formula & symmetry & system & theory & remark & result \\
\hline
Ti3VC2 & Imma & - & r²SCAN & - & calculated VBM–CBM gap 0.00 eV \\
Rb7O2Cl3 & I4/mmm & - & r2SCAN+rVV10 shifted to the HSE06 gap & - & calculated excess of the optical onset over the energy gap 0.32 eV; lowest photon energy with direct absorption coefficient α_dir ≥ 10 μm⁻¹ 5.68 eV; linear absorption coefficient (direct transitions, 589 nm) 1.4 per μm; ideal solar cell efficiency for a 0.5 μm thick absorber with direct absorption only 20.2 % \\
monoclinic Sn₃Si₄ & C2/m & neutral Sn vacancy (site 3 of 3), 42-site supercell & HISS & - & average DOS within approximately ±0.4 eV of the Fermi level 0.114 states/eV per atom \\
orthorhombic MgPb₃Se₂Te₂ & Cmm2 & at the lattice parameters of MgHg₃Se₂Te₂ & LDA & - & average DOS within approximately ±0.2 eV of the Fermi level 0.251 states/eV per atom \\
monoclinic C₆H₂KN₃O₇ & P2₁/m & positive charge carriers (holes) & r2SCAN with spin–orbit coupling & - & largest ratio of power factor to scattering time at 300 K 8.8 ×10¹⁰ W/(m K² s); largest ratio of power factor to scattering time at 600 K 13 ×10¹⁰ W/(m K² s); largest ratio of power factor to scattering time at 900 K 14 ×10¹⁰ W/(m K² s) \\
BaFeCr2O8 & P-1 & - & HSE & - & calculated VBM–CBM gap 1.60 eV \\
hexagonal Ti₂MoRuN₄ & P6̄m2 & - & GGA-PBEsol & - & volume per atom 9.6 A^3/atom \\
monoclinic Ba₂AlSn₂ & C2/m & - & r²SCAN & - & calculated band gap with SOC 0.00 eV \\
RbIn2TiI6 & P1 & - & r2SCAN+U+rVV10 & - & m*h (17° off [011̄]) 0.68 m0; hole effective mass at 15° from the a axis 1.6 m0; m*h (17° off [111]) 4.6 m0 \\
CaSi2O5 & P-1 & F on O's site, site 2i at 0.07 0.2 0.39 & HSE & - & (+/−) transition level above the valence band 5.20 eV; (+/−) transition level below the conduction band 1.74 eV \\
rhombohedral ordered Cd₀.₂Hg₀.₄Zn₀.₄Te & R3m & - & PET-OMat-S (machine-learned potential) & - & isotropic shear modulus μ (Hill approximation) 15.39 GPa; modulus of elasticity (Hill average) 40.45 GPa; c11 59.68 GPa; c12 25.39 GPa; c13 22.18 GPa; c33 67.78 GPa \\
rhombohedral LaGdO₂ & R3̄m & - & r²SCAN & - & La 5d partial density of states at the Fermi level per eV per La atom 0.60; La 4f partial density of states at the Fermi level per eV per La atom 0.13; Gd 5d partial density of states at the Fermi level per eV per Gd atom 0.17; Gd 4f partial density of states at the Fermi level per eV per Gd atom 0.068; O 2p partial density of states at the Fermi level per eV per O atom 0.029 \\
PdCoNiAuIn6 & Pm & - & r²SCAN & - & smallest first-neighbour distance of indium 2.677 angstrom; first-shell In bond distance (max.) 3.474 angstrom \\
orthorhombic Mg₈ZnGa₂ & Immm & - & r²SCAN & - & formation energy per atom -0.07 eV atom⁻¹ \\
rhombohedral ordered CdS₀.₈Se₀.₂ & R3m & at 8 GPa & LDA & - & volume per atom 22.6 A^3/atom \\
spinel ZnSc₂O₄ & - & native Zn interstitial & r2SCAN with HSE06 band edges & further charges may be stable & (2+/0) transition level above the valence band 4.38 eV; (2+/0) transition level below the conduction band 0.50 eV \\